Calculated properties

TiAl3-type VPd₃, Pb replacing Pd (Pb_Pd) (site 1 of 2), 1 in 24 | DFT-PBEsol (remark: doubtful: the cell isn't fully relaxed) | N(E) within ~0.4 eV of E_F 0.858 states/eV per atom | DOS spin polarization near E_F 25.31 % | M_tot per cell 4.492 Bohr magnetons | maximum spin magnetic moment on a single atom 0.655 Bohr magnetons
CaPbP₂ (calcium lead phosphide) (No. 122) | hybrid DFT (HSE06) | crystal density 4.328 g/cc | nearest-neighbor distance averaged over all atoms 2.655 Å | unit-cell edge length a 6.739 Å | lattice constant c 10.45 Å | average distance from Ca to its 4 nearest neighbors 2.859 Å
ZrS3 (P21/m), -2.25% uniaxial strain along [001] | r²SCAN+D3(BJ) (remark: doubtful: two programs disagree under rev-vdW-DF2) | electron band mass 0.82 m₀
WMoS4 (P-6m2), W vacancy, in the growth that favours it most | r²SCAN+rVV10 with HSE06 band edges | E_f(q = -4, E_F = E_VBM) 8.86 eV
Sr₃Mg₂Cu₂As₄ (strontium magnesium copper arsenide) (No. 164), Pm replacing Sr (Pm_Sr), site 1a at 0 0 0, in the growth that favours it most | r²SCAN with HSE06 band edges | E_f(q = +1, E_F = E_VBM) 0.50 eV | E_f(q = 0, E_F = E_VBM) 1.16 eV | E_f(q = -1, E_F = E_VBM) 2.09 eV
BaSrAuAs (F-43m), (110) surface, ending in BaSrAuAs over BaSrAuAs, from the bulk band edges | r²SCAN+rVV10 | surface electron affinity χ 2.4 eV
YIr2Si2 (P4/nmm) | DFT (r2SCAN) | hyperbolic window width 0.00 eV | average imaginary part of the interband relative permittivity (800–2500 nm) 31
intermetallic Mg₂Ni₂Sn(011̄2) surface (No. 164), no spin | r²SCAN+rVV10 | work function Φ 4.0 eV
intermetallic HfNiPtCu (No. 119) | DFT (r2SCAN) | L* 78 | colour parameter a* -1 | CIELAB b* 0.00 | CIELAB chroma 1
Cu3VO6 (Cmc21), at 300 K | DFT (r2SCAN) | phonon frequency at which cumulative κ_lat reaches 50% of the total 89 cm^-1
Ac₂ZnCrO₆ (actinium zinc chromium oxide) (No. 123) | r²SCAN+U | electron band mass 3.50 m₀
ordered SiSe₀.₅S₁.₅ (No. 8), free holes | r²SCAN with spin–orbit coupling | Seebeck coefficient α for a doping density of 1e+18/cm³ at room temperature 641 μV K⁻¹ | Seebeck coefficient α for a doping density of 1e+19/cm³ at room temperature 443 μV K⁻¹ | Seebeck coefficient α for a doping density of 1e+20/cm³ at room temperature 250 μV K⁻¹ | Seebeck coefficient α for a doping density of 1e+21/cm³ at room temperature 79 μV K⁻¹
ordered FeP₀.₂₅Sb₀.₆₂₅As₀.₁₂₅ (No. 8) | hybrid DFT (HSE06) | magnetization M 1.0 μB per atom
Cd4SeTe3 (Pmm2) | N12 | mean atomic volume 33 Å3/atom
Ca₃NiAl₃Si₂ (calcium nickel aluminum silicide) (No. 189) | DFT (r2SCAN) | mean atomic volume 20 Å3/atom
BaMgMnF₇ (barium magnesium manganese fluoride) (No. 14) | r²SCAN+U | m_e* (DOS) 7.1 m₀ | conduction-band effective DOS at room temperature 4.7e+20 cm^-3 | energy of the next same-spin conduction band above the lowest conduction band 0.00 eV | separation between E_c↑ and E_c↓ 2.19 eV | effective mass (holes) 13 m₀ | m*_DOS,h 9.5 m₀
Tl3Ho2BiTe6 (C2/m) | r²SCAN+rVV10 | minimum holmium–tellurium bond distance d_min 3.07 Å | minimum bismuth–tellurium bond distance d_min 3.13 Å | minimum thallium–tellurium bond distance d_min 3.38 Å
ZnAl₂GeSb₄ (No. 121), carriers: both | a model fitted to full electron-phonon transport (PBEsol, on bands fitted to HSE06's, with spin-orbit coupling) | maximum n-type power factor (direction-averaged, from a model fitted to full matrix elements) 47 μW/(cm K²) | peak directionally averaged thermoelectric power factor for holes, predicted by a model fit to full matrix elements 37 μW/(cm K²)
Ca₂Al₂O₅ (calcium aluminum oxide) (No. 69), N replacing O (N_O), site 16n at 0.22 0 0.11 | r²SCAN with HSE06 band edges | (+/0) charge transition level above the VBM 0.74 eV | (+/0) charge transition level below the CBM 4.42 eV | (0/−) charge transition level above the VBM 2.08 eV | (0/−) charge transition level below the CBM 3.08 eV
β-NaFeO2-type LiGaSe₂, at 600 K | DFT (r2SCAN) | phonon frequency at which cumulative κ_lat reaches 50% of the total 36 cm^-1 | phonon frequency at which cumulative κ_lat reaches 90% of the total 83 cm^-1
intermetallic Mn₃Pd₂Au₆ (No. 12) | DFT (r2SCAN) | mean atoms-in-molecules (AIM) charge on Mn 1.06 e | mean atoms-in-molecules (AIM) charge on Pd -0.12 e | mean atoms-in-molecules (AIM) charge on Au -0.49 e
intermetallic Sc₅Nb (No. 65) | DFT (r2SCAN) | rigidity modulus 27.7 GPa | E 72.6 GPa | Poisson's ratio ν 0.31 | crystal density 3.78 g/cc | bulk modulus −V(∂P/∂V) 64.4 GPa | Ranganathan–Ostoja-Starzewski anisotropy index 1.4
Y₃PdNiCuAl₃ (No. 174) | MS0 | N(E) within ~0.2 eV of E_F 0.718 states/eV per atom
tetragonal SrTiO₃, at 3 GPa | DFT (r2SCAN) (remark: doubtful) | hole effective mass (harmonic mean over directions) 1.315 m₀